Simulation summary

Within r2SCAN+rVV10, the (100) surface of half-Heusler ZrNiSn (F-43m) (no spin) is found to have a surface energy of 2.21 J m-2.
Within r²SCAN, the (001) CsHf4Ta2N9 surface (P-1) (remark: may be polar) is found to have a surface energy of 0.70 J m-2.